Within r2SCAN, Ac2Zr3O9 [Pmma] is found to have a wavenumber of the strongest IR band of 240 cm^-1, an integrated molar absorption coefficient of the strongest IR line of 3345 km/mol per formula unit, a volume-normalized sum of all IR mode intensities of 90.29 km/mol per Å³, a fraction of the total IR intensity in the strongest line of 18 % and a maximum zone-center phonon frequency without the nonanalytic correction of 803 cm^-1.

Within r2SCAN, VTaO₅ [Cmcm] is found to have a wavenumber of the strongest IR band of 720 cm^-1, an integrated molar absorption coefficient of the strongest IR line of 3754 km/mol per formula unit, a volume-normalized sum of all IR mode intensities of 137.78 km/mol per Å³, a fraction of the total IR intensity in the strongest line of 23 % and a maximum zone-center phonon frequency without the nonanalytic correction of 1063 cm^-1.

Na5Ir2(HF2)F10 [C2] was studied in PBEsol, where its wavenumber of the strongest IR band equals 1199 cm^-1, its integrated molar absorption coefficient of the strongest IR line equals 3611 km/mol per formula unit, its volume-normalized sum of all IR mode intensities equals 35.90 km/mol per Å³, its fraction of the total IR intensity in the strongest line equals 38 % and its maximum zone-center phonon frequency without the nonanalytic correction equals 1445 cm^-1.

Within r2SCAN+rVV10, RbK3Pt2Te4 [Pmm2] is found to have a wavenumber of the strongest IR band of 132 cm^-1, an integrated molar absorption coefficient of the strongest IR line of 110 km/mol per formula unit, a volume-normalized sum of all IR mode intensities of 1.81 km/mol per Å³, a fraction of the total IR intensity in the strongest line of 19 % and a maximum zone-center phonon frequency without the nonanalytic correction of 184 cm^-1.